DFT results

Task: estimate the r2SCAN result for Ni4InSe8 (F-43m).
Answer: nickel site moment 0.66 μB

Q: What does PBEsol+DMFT at 600 K with J = 0.44 eV and a fixed double counting, paramagnetic give for Co2N (dicobalt nitride) (Cmmm) (j: 0.44, double counting: fixed, bands: pbesol, kelvin: 600)?
A: The paramagnetic DMFT band gap is 0.0 eV, the DFT+DMFT mass enhancement factor is 1.95, the linear specific-heat coefficient γ (DMFT, per f.u.) is 27.6 mJ/(mol K²), the largest long-lived local moment along one axis in paramagnetic DMFT is 0.53 μB and the largest unscreened (instantaneous) local moment along one axis within DMFT is 1.47 μB.

Q: What does r2SCAN give for the (001) Fe4Ni surface (Fmmm)?
A: The surface energy per unit area is 2.41 J/m2.

Task: estimate the HSE06 + SOC result for the InAsP (P fraction 0.875)–In0.9375Ga0.0625As0.5P0.5 heterointerface (substrate: InP(110)).
Answer: CBO (In0.9375Ga0.0625As0.5P0.5 − InAs0.125P0.875) -0.146 eV, VBO (InAs0.125P0.875 − In0.9375Ga0.0625As0.5P0.5) -0.220 eV, computed energy gap of InAs0.125P0.875 1.244 eV and computed energy gap of In0.9375Ga0.0625As0.5P0.5 0.879 eV

Task: estimate the r2SCAN result for Sr2AlGeO6 (Fm-3m).
Answer: crystal density 5.60 g cm⁻³, energy relative to competing phases 99 meV/atom, cohesive energy 5.48 eV atom⁻¹ and DOS(E_F) 0.40 per eV per atom

Task: estimate the r2SCAN result for NiPd4Ag2 (Cmmm).
Answer: abs. cross section per particle volume (small sphere in water, 400–700 nm) 19 μm²/μm³ and abs. cross section per particle volume (small sphere in water, 700–1350 nm) 3.9 μm²/μm³

Q: What does r2SCAN give for Rb2LiGa3F12 (R-3m)?
A: The hole effective mass m_h* in the (001) plane is 14 m0 and the hole mass parallel to the c-axis is 6.1 m0.

Task: estimate the r2SCAN result for Ti4InC2 (R-3m).
Answer: bare conduction-electron plasma energy E_p 3.48 eV, minimum unscreened ħω_p over polarizations 2.25 eV, lowest plasmon frequency 15.77 eV, α_s (opaque sample) 48 %, luminous transmittance of a 10 nm thick film 28 % and hyperbolic spectral bandwidth Δ(ħω) 0.00 eV

Q: What does r2SCAN give for CaAu7Ga2Sn2 (Cmmm)?
A: The Ga quadrupolar coupling magnitude is 8.91 MHz, the highest nuclear quadrupole resonance frequency of gallium is 4.50 MHz, the Sn-site V_zz is 15.0 ×10²¹ V/m² and the EFG asymmetry parameter η at the Sn site is 0.73.

Task: estimate the r2SCAN result for AgTiNS (Pmn21).
Answer: crystal density 5.57 g cm⁻³ and energy relative to competing phases 23 meV/atom

Task: estimate the HSE06 result for Ca2SnS3 (P-3m1).
Answer: m_e* 0.33 m0

Task: estimate the r2SCAN+U result for Co2InSnO6 (R3).
Answer: atomic volume 10.9 Å³ per atom

Q: What does r2SCAN+U give for CsIn2NpI6 (R3)?
A: The Cs-site V_zz is 2.20 ×10²¹ V/m², the EFG asymmetry parameter η at the Cs site is 0.00, the Cs quadrupolar coupling magnitude is 0.183 MHz and the highest nuclear quadrupole resonance frequency of cesium is 0.039 MHz.

Q: What does r2SCAN give for MgAg3Zn2 (P4/mmm)?
A: The atomic volume is 16.3 Å³ per atom.

Q: What does r2SCAN give for CsVP2S7 (C2) (at 300 K)?
A: The v_median of heat carriers along the axis of largest κ is 1.2 km/s and the median lifetime of heat-carrying phonons along the direction of highest thermal conductivity is 1.5 ps.

Task: estimate the r2SCAN shifted to the HSE06 gap + SOC result for LiAuS (Fddd).
Answer: computed onset energy in excess of the band gap E_g 0.26 eV, absorption threshold for vertical transitions at α = 10 μm⁻¹ 3.05 eV, direct absorption coefficient at 589 nm 0.87 per μm and photovoltaic efficiency limit of a 0.5 μm film from direct optical transitions 18.5 %

Task: estimate the r2SCAN result for La2Bi2O7 (Fd-3m).
Answer: ΔH_f -2.29 eV atom⁻¹

Q: What does r2SCAN give for Tl2B12H12 (Fm-3) (at 300 K)?
A: The cubic anharmonic force as a percentage of the harmonic force at classical thermal displacements is 16.

Q: What does HSE06 give for Y incorporated on the La site (YLa) in a-LaO (atomic ratio La:O = 40:60) (remark: this method failed its lab check; a learned potential made the glass; the carrier often lies away from the defect)?
A: The σ of ε(0/-1) − E_VBM over sites is 0.14 eV.

Q: What does r2SCAN give for Hf2FeRu (P4/mmm)?
A: The 5d-projected electron count per Hf site in the occupied bands is 3.0, the occupied Hf 5d band center relative to the Fermi level is -2.58 eV, the 3d-projected electron count per Fe site in the occupied bands is 6.9, the occupied Fe 3d band center relative to the Fermi level is -1.58 eV, the 4d-projected electron count per Ru site in the occupied bands is 7.4 and the occupied Ru 4d band center relative to the Fermi level is -2.71 eV.

Q: What does r2SCAN give for NbVC2 (R-3m) (remark: metallic, and in good metals electrons carry most of the heat)?
A: The electronic thermal conductivity at 300 K from the Wiedemann–Franz law (PBEsol) is 23 W/m·K, the Pugh's ductility index (B/G) is 1.32, the longitudinal speed of sound is 9.09 km/s, the shear-wave speed c_s is 5.58 km/s, the mean acoustic wave velocity is 6.15 km/s, the T_Debye is 847 K and the minimum lattice contribution to the thermal conductivity is 2.4 W/m·K.

Task: estimate the r2SCAN result for WNi2RhPt2 (Pmc21).
Answer: W-site V_zz 9.61 ×10²¹ V/m², EFG asymmetry parameter η at the W site 0.39, Rh-site V_zz -4.06 ×10²¹ V/m² and EFG asymmetry parameter η at the Rh site 0.48

Q: What does PBEsol give for neutral vanadium on the W site (next to 5 V and 9 W) in V3W5 (P4/mmm) (32-atom cell, V-rich)?
A: The E_form is -0.05 eV.

Task: estimate the r2SCAN result for LiPbLuSe3 (C2/m).
Answer: computed bandgap energy 1.88 eV